DFT results

| formula | space group | theory | transition temperature Tc calculated with μ* set to 0.10 [K] | transition temperature Tc calculated with μ* set to 0.16 [K] |
|---|---|---|---|---|
| Sc3As2Te | I4/mmm | PBEsol + spin-orbit coupling | 0.00 | 0.00 |
| Ta4N5 | I4/m | PBEsol + spin-orbit coupling | 7.1 | 3.8 |
| beta-MoGe2 | I4/mmm | r2SCAN | 0.00 | 0.00 |
| Nb3B3C | Cmcm | r2SCAN | 4.3 | 1.6 |